First-principles data

[r2SCAN] amorphous Fe68B27Al5 (remark: a learned potential made the glass): mass per unit volume = 6.901 g/cm3, average coordination number Z = 11.93, bond length (mean) = 2.438 Å, formation energy per atom (E_form) = -0.025 eV per atom
[r2SCAN] NaB3SeO7 [P21/c, monoclinic]: E above hull = 0.0 meV/atom, cohesion energy = 5.62 eV per atom, crystal density = 2.68 g/cm3
[r²SCAN with spin–orbit coupling] Sr5Bi2Te2S6 [P-3m1], holes (remark: The undoped crystal's own electrons and holes change the coefficient by 10 μV/K or more up to 10¹⁸ per cm³ at 600 K and up to 10¹⁹ at 900 K, and the second set's often at heavier doping and lower temperature too. Those values, of which some even have their sign reversed, hang on the gap, and on giving electrons and holes the same relaxation time. r2SCAN usually makes a gap too narrow. HSE06 gives these bands a gap of 0.61 eV): Seebeck coefficient at 300 K and a carrier concentration of 1e+18 cm⁻³ = 384 μV/K, Seebeck coefficient at 300 K and a carrier concentration of 1e+19 cm⁻³ = 190 μV/K, Seebeck coefficient at 300 K and a carrier concentration of 1e+20 cm⁻³ = 48 μV/K
[r2SCAN] NiCuSr2N2 [Pmmm, orthorhombic]: ε′(633 nm) = 5.4, absorptive part ε2 of the complex permittivity for 633 nm light = 4.2
[r²SCAN+rVV10 shifted to the HSE06 gap] C12H8B2Br2O2 [P21/c, monoclinic]: long-wavelength index of refraction = 1.91, electronic dielectric constant = 3.66, refractive index at 589 nm = 1.98, optical birefringence (λ → ∞) = 0.368, birefringence at a wavelength of 589 nm = 0.409, Abbe number Vd = 17
[PBEsol] NaCu2VS4 [P-42m], +2.4% uniaxial strain along [110]: E_strained − E_unstrained = 1.931 meV/atom, σ_uniaxial (tensile > 0) = 1.140 GPa
[r2SCAN] Ag4Au5Sn [P4/mmm]: ε2^inter(0.5 eV) = 107, ε2^inter(0.75 eV) = 54, ε2^inter(1 eV) = 31, ε2^inter(1.25 eV) = 33, ε2^inter(1.5 eV) = 18, ε2^inter(2 eV) = 10
[r²SCAN+rVV10] LaZn(110)/NdHg(110): work of separation per unit area = 1.99 J/m2, minimum distance across the interface d_min = 3.23 Å, Φ(LaZn) − Φ(NdHg) = -0.250 eV
[r²SCAN+rVV10] Ba2NiRhSi2 [P-4m2]: crystal density = 5.07 g/cm3
[revTPSS] Nb2Tl4S11 [P-1, triclinic]: computed energy band gap = 1.27 eV
[r2SCAN] NbSc2N3(001) surface [I4/mmm, tetragonal]: surface formation energy = 1.37 J/m2
[r2SCAN] ErSi [Pnma]: Vzz(Si) = -2.75 ×10²¹ V/m², electric field gradient asymmetry η at the silicon nucleus = 0.53